Simulation summary

1. antiperovskite Sc3InN: PBEsol lowest zone-centre optic mode frequency (negative when imaginary) 153.4 cm^-1, λep 0.155, mean free path le of conduction electrons at 300 K 10.91 nm
2. KNaGe2H6 (Cm): r2SCAN volume 16.1 Å³/atom